MgZn3Te4 (I-42m) | r²SCAN+rVV10 | phonon entropy Sph(50 K): 53.6 J/(mol K) | phonon entropy Sph(100 K): 132.0 J/(mol K) | phonon entropy Sph(200 K): 246.4 J/(mol K) | phonon entropy Sph(298 K): 320.8 J/(mol K) | phonon entropy Sph(600 K): 456.8 J/(mol K) | phonon entropy Sph(1000 K): 557.6 J/(mol K)
Cd2Te3Zn (Cc) | r²SCAN+rVV10 | phonon entropy Sph(50 K): 55.8 J/(mol K) | phonon entropy Sph(100 K): 123.6 J/(mol K) | phonon entropy Sph(200 K): 214.8 J/(mol K) | phonon entropy Sph(298 K): 271.8 J/(mol K) | phonon entropy Sph(600 K): 375.0 J/(mol K) | phonon entropy Sph(1000 K): 451.2 J/(mol K)
Ca5As4P4 (C2/m) | r2SCAN | phonon entropy Sph(50 K): 34 J/(mol K) | phonon entropy Sph(100 K): 122 J/(mol K) | phonon entropy Sph(200 K): 282 J/(mol K) | phonon entropy Sph(298 K): 395 J/(mol K) | phonon entropy Sph(600 K): 611 J/(mol K) | phonon entropy Sph(1000 K): 775 J/(mol K)
FeNiO5P (Pnma) | r²SCAN+U | phonon entropy Sph(50 K): 5.6 J/(mol K) | phonon entropy Sph(100 K): 27.2 J/(mol K) | phonon entropy Sph(200 K): 81.6 J/(mol K) | phonon entropy Sph(298 K): 130.4 J/(mol K) | phonon entropy Sph(600 K): 240.8 J/(mol K) | phonon entropy Sph(1000 K): 334.4 J/(mol K)
Rb6MgS4 (P63mc) | r²SCAN+rVV10 | phonon entropy Sph(50 K): 82 J/(mol K) | phonon entropy Sph(100 K): 199 J/(mol K) | phonon entropy Sph(200 K): 359 J/(mol K) | phonon entropy Sph(298 K): 462 J/(mol K) | phonon entropy Sph(600 K): 649 J/(mol K) | phonon entropy Sph(1000 K): 789 J/(mol K)
BaO4Y2 (Fd-3m) | r2SCAN | phonon entropy Sph(50 K): 13.3 J/(mol K) | phonon entropy Sph(100 K): 44.8 J/(mol K) | phonon entropy Sph(200 K): 112.0 J/(mol K) | phonon entropy Sph(298 K): 165.9 J/(mol K) | phonon entropy Sph(600 K): 277.2 J/(mol K) | phonon entropy Sph(1000 K): 364.0 J/(mol K)
In3Sc2Se6Y (C2/m) | r²SCAN+rVV10 | phonon entropy Sph(50 K): 97 J/(mol K) | phonon entropy Sph(100 K): 227 J/(mol K) | phonon entropy Sph(200 K): 406 J/(mol K) | phonon entropy Sph(298 K): 518 J/(mol K) | phonon entropy Sph(600 K): 725 J/(mol K) | phonon entropy Sph(1000 K): 876 J/(mol K)
Cu3O4P (P-3m1) | r2SCAN | phonon entropy Sph(50 K): 33.6 J/(mol K) | phonon entropy Sph(100 K): 81.6 J/(mol K) | phonon entropy Sph(200 K): 156.0 J/(mol K) | phonon entropy Sph(298 K): 211.2 J/(mol K) | phonon entropy Sph(600 K): 328.0 J/(mol K) | phonon entropy Sph(1000 K): 424.0 J/(mol K)
Lu6WO12 (R-3) | r2SCAN | phonon entropy Sph(50 K): 38 J/(mol K) | phonon entropy Sph(100 K): 122 J/(mol K) | phonon entropy Sph(200 K): 285 J/(mol K) | phonon entropy Sph(298 K): 420 J/(mol K) | phonon entropy Sph(600 K): 709 J/(mol K) | phonon entropy Sph(1000 K): 940 J/(mol K)
CrSi2-type Ge2Nb | r2SCAN | phonon entropy Sph(50 K): 5.1 J/(mol K) | phonon entropy Sph(100 K): 25.8 J/(mol K) | phonon entropy Sph(200 K): 64.8 J/(mol K) | phonon entropy Sph(298 K): 92.1 J/(mol K) | phonon entropy Sph(600 K): 142.5 J/(mol K) | phonon entropy Sph(1000 K): 180.3 J/(mol K)
Ga2Hf5N3 (R-3m) | r2SCAN | phonon entropy Sph(50 K): 25 J/(mol K) | phonon entropy Sph(100 K): 91 J/(mol K) | phonon entropy Sph(200 K): 200 J/(mol K) | phonon entropy Sph(298 K): 280 J/(mol K) | phonon entropy Sph(600 K): 440 J/(mol K) | phonon entropy Sph(1000 K): 564 J/(mol K)
AsFeP (P21/c) | r2SCAN | phonon entropy Sph(50 K): 1.8 J/(mol K) | phonon entropy Sph(100 K): 11.4 J/(mol K) | phonon entropy Sph(200 K): 39.3 J/(mol K) | phonon entropy Sph(298 K): 62.7 J/(mol K) | phonon entropy Sph(600 K): 110.7 J/(mol K) | phonon entropy Sph(1000 K): 147.9 J/(mol K)
BaMo3Se3 (P63/m) | r2SCAN | phonon entropy Sph(50 K): 27.3 J/(mol K) | phonon entropy Sph(100 K): 85.4 J/(mol K) | phonon entropy Sph(200 K): 179.9 J/(mol K) | phonon entropy Sph(298 K): 243.6 J/(mol K) | phonon entropy Sph(600 K): 361.9 J/(mol K) | phonon entropy Sph(1000 K): 450.1 J/(mol K)
LaO6Y3 (Ia-3) | r2SCAN | phonon entropy Sph(50 K): 12 J/(mol K) | phonon entropy Sph(100 K): 50 J/(mol K) | phonon entropy Sph(200 K): 140 J/(mol K) | phonon entropy Sph(298 K): 215 J/(mol K) | phonon entropy Sph(600 K): 372 J/(mol K) | phonon entropy Sph(1000 K): 495 J/(mol K)
MnHf(SO4)3 (R3c) | r²SCAN+U | phonon entropy Sph(50 K): 37 J/(mol K) | phonon entropy Sph(100 K): 107 J/(mol K) | phonon entropy Sph(200 K): 230 J/(mol K) | phonon entropy Sph(298 K): 328 J/(mol K) | phonon entropy Sph(600 K): 552 J/(mol K) | phonon entropy Sph(1000 K): 746 J/(mol K)
Cu3VO6 (Cmc21) | r2SCAN | phonon entropy Sph(50 K): 21 J/(mol K) | phonon entropy Sph(100 K): 62 J/(mol K) | phonon entropy Sph(200 K): 143 J/(mol K) | phonon entropy Sph(298 K): 210 J/(mol K) | phonon entropy Sph(600 K): 357 J/(mol K) | phonon entropy Sph(1000 K): 478 J/(mol K)
O4PTl3 (P63) | r2SCAN | phonon entropy Sph(50 K): 65.6 J/(mol K) | phonon entropy Sph(100 K): 128.8 J/(mol K) | phonon entropy Sph(200 K): 212.8 J/(mol K) | phonon entropy Sph(298 K): 271.2 J/(mol K) | phonon entropy Sph(600 K): 390.4 J/(mol K) | phonon entropy Sph(1000 K): 486.4 J/(mol K) [experiment: standard entropy = 270.5 J/(mol K) (298 K)]
Cl4CsRb2Tl (P2/m) | r²SCAN+rVV10 | phonon entropy Sph(50 K): 95.2 J/(mol K) | phonon entropy Sph(100 K): 199.2 J/(mol K) | phonon entropy Sph(200 K): 326.4 J/(mol K) | phonon entropy Sph(298 K): 404.0 J/(mol K) | phonon entropy Sph(600 K): 542.4 J/(mol K) | phonon entropy Sph(1000 K): 644.0 J/(mol K)
Gd2TeS2 (P-3m1) | r²SCAN+rVV10 | phonon entropy Sph(50 K): 27.0 J/(mol K) | phonon entropy Sph(100 K): 72.0 J/(mol K) | phonon entropy Sph(200 K): 140.0 J/(mol K) | phonon entropy Sph(298 K): 185.5 J/(mol K) | phonon entropy Sph(600 K): 270.0 J/(mol K) | phonon entropy Sph(1000 K): 333.0 J/(mol K)
PrRbTe4 (P4/nbm) | r²SCAN+rVV10 | phonon entropy Sph(50 K): 59.4 J/(mol K) | phonon entropy Sph(100 K): 135.6 J/(mol K) | phonon entropy Sph(200 K): 231.0 J/(mol K) | phonon entropy Sph(298 K): 288.6 J/(mol K) | phonon entropy Sph(600 K): 392.4 J/(mol K) | phonon entropy Sph(1000 K): 468.6 J/(mol K)
Ag2O7Ru2 (C2/m) | r2SCAN | phonon entropy Sph(50 K): 42 J/(mol K) | phonon entropy Sph(100 K): 103 J/(mol K) | phonon entropy Sph(200 K): 208 J/(mol K) | phonon entropy Sph(298 K): 287 J/(mol K) | phonon entropy Sph(600 K): 454 J/(mol K) | phonon entropy Sph(1000 K): 587 J/(mol K)
Ba3MoO9Sn2 (C2/m) | r²SCAN+U | phonon entropy Sph(50 K): 24 J/(mol K) | phonon entropy Sph(100 K): 98 J/(mol K) | phonon entropy Sph(200 K): 243 J/(mol K) | phonon entropy Sph(298 K): 357 J/(mol K) | phonon entropy Sph(600 K): 591 J/(mol K) | phonon entropy Sph(1000 K): 776 J/(mol K)
Cl3MoO (P21/c) | r²SCAN+U+rVV10 | phonon entropy Sph(50 K): 22.5 J/(mol K) | phonon entropy Sph(100 K): 58.0 J/(mol K) | phonon entropy Sph(200 K): 116.5 J/(mol K) | phonon entropy Sph(298 K): 157.5 J/(mol K) | phonon entropy Sph(600 K): 237.5 J/(mol K) | phonon entropy Sph(1000 K): 299.5 J/(mol K) [experiment: Cl3MoO (phase not stated): standard entropy = 163.85 J/(mol K)]
NaClO4·2H2O (P-1) | r²SCAN+rVV10 | phonon entropy Sph(50 K): 30 J/(mol K) | phonon entropy Sph(100 K): 77 J/(mol K) | phonon entropy Sph(200 K): 156 J/(mol K) | phonon entropy Sph(298 K): 221 J/(mol K) | phonon entropy Sph(600 K): 364 J/(mol K) | phonon entropy Sph(1000 K): 487 J/(mol K)
AsFSrZn (P4/nmm) | r2SCAN | phonon entropy Sph(50 K): 14.0 J/(mol K) | phonon entropy Sph(100 K): 46.4 J/(mol K) | phonon entropy Sph(200 K): 100.0 J/(mol K) | phonon entropy Sph(298 K): 136.4 J/(mol K) | phonon entropy Sph(600 K): 204.0 J/(mol K) | phonon entropy Sph(1000 K): 254.4 J/(mol K)
Heusler Co2GaMn (Fm-3m) | r2SCAN | phonon entropy Sph(50 K): 4.4 J/(mol K) | phonon entropy Sph(100 K): 24.4 J/(mol K) | phonon entropy Sph(200 K): 70.8 J/(mol K) | phonon entropy Sph(298 K): 105.2 J/(mol K) | phonon entropy Sph(600 K): 171.6 J/(mol K) | phonon entropy Sph(1000 K): 222.0 J/(mol K)
4H-I2Pb (P63mc) | r²SCAN+rVV10 | phonon entropy Sph(50 K): 48.6 J/(mol K) | phonon entropy Sph(100 K): 92.4 J/(mol K) | phonon entropy Sph(200 K): 141.9 J/(mol K) | phonon entropy Sph(298 K): 171.3 J/(mol K) | phonon entropy Sph(600 K): 223.5 J/(mol K) | phonon entropy Sph(1000 K): 261.6 J/(mol K) [experiment: I2Pb (P-3m1): standard entropy = 176.7 J/(mol K) (298 K)]
BaBe4Li2O6 (P4/ncc) | r2SCAN | phonon entropy Sph(50 K): 8 J/(mol K) | phonon entropy Sph(100 K): 32 J/(mol K) | phonon entropy Sph(200 K): 99 J/(mol K) | phonon entropy Sph(298 K): 169 J/(mol K) | phonon entropy Sph(600 K): 343 J/(mol K) | phonon entropy Sph(1000 K): 495 J/(mol K)
CSc2 (P-3m1) | r2SCAN | phonon entropy Sph(50 K): 2.4 J/(mol K) | phonon entropy Sph(100 K): 12.6 J/(mol K) | phonon entropy Sph(200 K): 39.6 J/(mol K) | phonon entropy Sph(298 K): 62.1 J/(mol K) | phonon entropy Sph(600 K): 109.2 J/(mol K) | phonon entropy Sph(1000 K): 146.4 J/(mol K)
PtSnSe4 (C2/m) | r²SCAN+rVV10 | phonon entropy Sph(50 K): 23.4 J/(mol K) | phonon entropy Sph(100 K): 73.2 J/(mol K) | phonon entropy Sph(200 K): 156.0 J/(mol K) | phonon entropy Sph(298 K): 211.2 J/(mol K) | phonon entropy Sph(600 K): 312.6 J/(mol K) | phonon entropy Sph(1000 K): 388.8 J/(mol K)
CaIrO3 (Pnma) | r2SCAN | phonon entropy Sph(50 K): 5.0 J/(mol K) | phonon entropy Sph(100 K): 23.0 J/(mol K) | phonon entropy Sph(200 K): 63.5 J/(mol K) | phonon entropy Sph(298 K): 99.0 J/(mol K) | phonon entropy Sph(600 K): 175.5 J/(mol K) | phonon entropy Sph(1000 K): 236.5 J/(mol K)
Na6P4Pb3S16 (R3m) | r2SCAN | phonon entropy Sph(50 K): 148 J/(mol K) | phonon entropy Sph(100 K): 368 J/(mol K) | phonon entropy Sph(200 K): 713 J/(mol K) | phonon entropy Sph(298 K): 957 J/(mol K) | phonon entropy Sph(600 K): 1430 J/(mol K) | phonon entropy Sph(1000 K): 1792 J/(mol K)